DFT results

BaPdPtSn [R3m]
functional: DFT (r2SCAN)
energy of formation: -0.78 eV/atom